Calculated properties

We ran DFT (r2SCAN) on Hf3NbC4 (hafnium niobium carbide) in R-3m, no. 166 and found that its states at the Fermi level per eV per atom of its element (Hf 5d) is 0.15, its states at the Fermi level per eV per atom of its element (Nb 4d) is 0.67 and its states at the Fermi level per eV per atom of its element (C 2p) is 0.16.

We ran DFT (r2SCAN) on Y2CuAl2 intermetallic in C2/m, no. 12 and found that its states at the Fermi level per eV per atom of its element (Y 4d) is 0.78, its states at the Fermi level per eV per atom of its element (Cu 3d) is 0.10 and its states at the Fermi level per eV per atom of its element (Al 3p) is 0.40.